| crystal | space group | method | mean shortest distance from O to any other atom [Å] | mean shortest distance from S to any other atom [Å] |
|---|---|---|---|---|
| La₂NaO₃S₃Ta | Pc | r2SCAN meta-GGA | 1.975 | 2.477 |